Computed values

[r2SCAN] hexagonal N1 Si3 V5 in P6_3/mcm: shear elastic modulus = 140 GPa, Young's modulus = 346 GPa
[r2SCAN] orthorhombic Al2 Cu1 Ga1 La1 in Imm2: shear elastic modulus = 54.6 GPa, Young's modulus = 135 GPa, Poisson ratio = 0.24, density = 5.59 g/cm³, modulus of hydrostatic compression = 85.5 GPa, universal elastic anisotropy index = 0.43
[r2SCAN] monoclinic C4 Nb1 Ta2 Ti1 in P2/m: shear elastic modulus = 224 GPa, Young's modulus = 542 GPa, Poisson ratio = 0.21, density = 10.5 g/cm³, modulus of hydrostatic compression = 312 GPa, universal elastic anisotropy index = 0.13
[r2SCAN] tetragonal Cu2 La2 O6 Sr1 in I4/mmm: shear elastic modulus = 71.2 GPa, Young's modulus = 183 GPa, Poisson ratio = 0.28, density = 6.65 g/cm³, modulus of hydrostatic compression = 140 GPa, universal elastic anisotropy index = 0.23